DFT results

Calculations on PtCu2Al (P-3m1) with r2SCAN meta-GGA yield a lowest q = 0 optical phonon frequency ν_opt (minus sign if imaginary) of 72.01 1/cm.

Calculations on As2Be2Ca (No. 164) with DFT (PBEsol) yield a lowest q = 0 optical phonon frequency ν_opt (minus sign if imaginary) of 84.45 1/cm, a lattice thermal conductivity at room temperature, averaged over x, y and z of 28.30 W/mK, a lattice thermal conductivity perpendicular to the c axis at room temperature of 34.83 W/mK, a lattice contribution to the c-axis thermal conductivity at room temperature of 15.25 W/mK and a Tr(κ_L)/3 at room temperature with zero isotopic mass variance of 28.73 W/mK.

Calculations on N4NbSi3 (No. 221) with DFT (PBE) yield a lowest q = 0 optical phonon frequency ν_opt (minus sign if imaginary) of -336.7 1/cm.

With DFT (PBEsol), we obtain for vacancy-ordered double perovskite cesium hexachloroplumbate(IV) (No. 225) a lowest q = 0 optical phonon frequency ν_opt (minus sign if imaginary) of 45.30 1/cm.

Calculations on LiN2P (No. 122) (P = 20 GPa) with DFT (PBEsol) yield a lowest q = 0 optical phonon frequency ν_opt (minus sign if imaginary) of 369.7 1/cm, a lattice thermal conductivity at room temperature, averaged over x, y and z of 77.24 W/mK, a lattice thermal conductivity perpendicular to the c axis at room temperature of 71.39 W/mK and a Tr(κ_L)/3 at room temperature with zero isotopic mass variance of 80.39 W/mK.

With DFT (PBE), we obtain for rhombohedral Sb (R-3m) (+1% uniaxial strain along [11-20]) a lowest q = 0 optical phonon frequency ν_opt (minus sign if imaginary) of 97.65 1/cm.

Calculations on Ge5Si (No. 10) with GFN1-xTB (tight binding) yield a lowest q = 0 optical phonon frequency ν_opt (minus sign if imaginary) of 50.70 1/cm.

Calculations on Mo2PtW (No. 123) with r2SCAN meta-GGA yield a lowest q = 0 optical phonon frequency ν_opt (minus sign if imaginary) of 124.2 1/cm.